| Compound | Symmetry | System | Method | Remark | Result |
|---|---|---|---|---|---|
| Y2Cu3ZnGa4 | P-4m2 | - | r2SCAN | - | field gradient Vzz (Y) 3.92 ×10²¹ V/m²; field gradient's asymmetry (Y) 0.18; field gradient Vzz (Zn) -1.53 ×10²¹ V/m²; field gradient's asymmetry (Zn) 0.00; quadrupole coupling size (Zn) 4.51 MHz; highest NQR line (Zn) 1.35 MHz |
| Li2MgBr4 | Cmmm | native bromine interstitial, in the growth that favours it most | r2SCAN with HSE06 band edges | - | formation energy with Fermi level at valence band top (charge +1) 1.23 eV; formation energy with Fermi level at valence band top (charge 0) 3.56 eV; formation energy with Fermi level at valence band top (charge -1) 6.61 eV |
| GdPd2Ga | Pnma | - | r2SCAN | - | mean Bader charge (Gd) 1.61 e; mean Bader charge (Pd) -0.87 e; mean Bader charge (Ga) 0.13 e |
| Ba2Au5Ga3 | Ibam | - | r2SCAN | - | states at Fermi level with spin-orbit coupling 0.48 per eV per atom |
| KRhCdH6 | P312 | - | r2SCAN | - | energy above hull 0.0 meV/atom; cohesive energy 2.60 eV/atom; density 3.67 g/cm³ |
| CuMo3O10·H2O | Pnma | - | r2SCAN+U | - | volume 12 Å³ per atom |
| Hg2ZrTe2 | R3m | - | r2SCAN+rVV10 | - | net moment 0.0 μB per atom |
| Tl3Cu2NiF9 | P-3m1 | - | r2SCAN+U | - | states at Fermi level with spin-orbit coupling 0.11 per eV per atom |
| BaAu4Al8Si | P4mm | - | r2SCAN | - | mean Bader charge (Ba) 1.21 e; mean Bader charge (Au) -3.37 e; mean Bader charge (Al) 1.77 e; mean Bader charge (Si) -1.90 e |
| CaPdGe | P-62m | - | r2SCAN | - | states at the Fermi level per eV per atom of its element (Ca 3d) 0.31; states at the Fermi level per eV per atom of its element (Pd 4d) 0.18; states at the Fermi level per eV per atom of its element (Ge 4s) 0.029; states at the Fermi level per eV per atom of its element (Ge 4p) 0.51 |
| Mg5SnCl12 | C2/m | - | r2SCAN+rVV10 | - | calculated band gap with spin-orbit coupling 3.65 eV |
| CaNi5Sb3 | Cmcm | - | r2SCAN | - | permittivity at 633 nm (ε1) -6.1; permittivity at 633 nm (ε2) 15 |
| CS2 | Pbcn | - | rVV10 | - | energy of formation 0.1 eV per atom |
| Hf4Al2CN | P-3m1 | - | r2SCAN | - | mean Bader basin volume (Hf) 14.3 Å³; mean Bader basin volume (Al) 22.9 Å³; mean Bader basin volume (C) 13.4 Å³; mean Bader basin volume (N) 11.9 Å³ |
| Cs6PbBr8 | R-3 | - | r2SCAN+rVV10 | - | energy above hull 31 meV/atom; cohesive energy 3.15 eV/atom; density 4.23 g/cm³; formation energy with spin-orbit coupling -1.819 eV/atom |
| Fe3Al2Si3 | P-1 | interstitial hydrogen atom | r2SCAN with HSE06 band edges | further charges may be stable | zero phonon line (electron capture at charge +1) 0.55 eV; relaxation energy (electron capture at charge +1) 0.09 eV; emission peak if radiative (electron capture at charge +1) 0.46 eV; emission width at 300 K (electron capture at charge +1) 0.16 eV |
| TlAg7Zn16Ga8S32 | I-42m | - | r2SCANh | - | calculated band gap 1.7 eV |
| Cu2MnIn | Fm-3m | - | r2SCAN | - | highest mode slope 3.8 cm-1/GPa; highest mode Gruneisen parameter 2.17; least Gruneisen parameter of modes from 50 cm-1 2.0; bulk modulus 112 GPa |
| Ga4GeSe3 | P2/c | - | SevenNet-0 (machine-learned potential) | - | volume 21 Å³ per atom |
| Be2(BO3)(OH)·H2O | P1 | - | r2SCAN+rVV10 | - | rms displacement along one axis at 298 K (Be) 0.081 Å; rms displacement along one axis at 298 K (H) 0.153 Å; rms displacement along one axis at 298 K (B) 0.074 Å; rms displacement along one axis at 298 K (O) 0.094 Å |
| Mo2Al2C | P63/mmc | - | PET-OMAD-S (machine-learned potential) | - | volume 14 Å³ per atom |
| Ta2Nb | P-3m1 | - | r2SCAN | - | resistivity times mean free path along worst axis 5.96 ×10⁻¹⁶ Ω m² |
| VCl3 | P-1 | at 600 K | r2SCAN+U+rVV10 | - | frequency below which heat is carried in 100 nm grains (50%) 58 cm-1; frequency below which heat is carried in 100 nm grains (90%) 145 cm-1 |
| RbI3 | Pnma | substitutional tellurium on the iodine site, site 4c at 0.13 0.25 0.54, in equilibrium with the phases into which the crystal would decompose | r2SCAN+rVV10 with HSE06 band edges | further charges may be stable | formation energy with Fermi level in mid gap 1.18 eV |